Hg7Cd24PtTe32 (P2, monoclinic)
functional: r2SCAN+rVV10
M_tot: 0.00 μB per formula unit

Zr2Rh4FeNi (Cmmm, orthorhombic)
functional: DFT-PBEsol
remark: another spin order may be lower
M_tot: 4.23 μB per formula unit

EuO (Fm-3m, cubic)
functional: DFT (r2SCAN)
M_tot: 7.0 μB per formula unit

SrNiF5 (P4_2/mmc, tetragonal)
functional: r2SCAN+U
M_tot: 0.00 μB per formula unit

RhPb2 (Fm-3m, cubic)
functional: DFT (r2SCAN)
M_tot: 0.00 μB per formula unit

NaCaFeAmO6 (F-43m, cubic)
functional: r2SCAN+U
M_tot: 8.0 μB per formula unit

ScCoSi2 (Pnma, orthorhombic)
functional: DFT (r2SCAN)
M_tot: 0.00 μB per formula unit

YFeO3 (Pm-3m, cubic)
functional: DFT-PBE
remark: another spin order may be lower
M_tot: 2.62 μB per formula unit

Ag3ZrCl2F6 (C2/m, monoclinic)
functional: DFT (r2SCAN)
M_tot: 1.00 μB per formula unit

Gd2Pd2Tl (P4/mbm)
functional: DFT (r2SCAN)
M_tot: 0.00 μB per formula unit

KBaFe4P4 (Cmmm, orthorhombic)
functional: DFT (r2SCAN)
M_tot: 0.00 μB per formula unit

ScMo3C4 (P-3m1, trigonal)
functional: DFT-PBE
M_tot: 0.00 μB per formula unit

La6SnSb (Fm-3m, cubic)
functional: DFT-PBE
M_tot: 0.00 μB per formula unit

Hf2Sn2C (P6_3/mmc, hexagonal)
functional: DFT (r2SCAN)
M_tot: 0.00 μB per formula unit

CaMoO3 (Cmcm, orthorhombic)
functional: r2SCAN+U
M_tot: 0.00 μB per formula unit

stannite Cu2HgSnSe4 (I-42m, tetragonal)
functional: hybrid DFT (HSE06)
M_tot: 0.00 μB per formula unit